| compound | space group | theory | reflectance (450 nm) [%] | reflectance (550 nm) [%] | reflectance (633 nm) [%] | reflectance (650 nm) [%] |
|---|---|---|---|---|---|---|
| hexagonal Sc$_3$Ir$_3$Ge$_2$Si | No. 189 | DFT (r2SCAN) | 40 | 41 | 51 | 53 |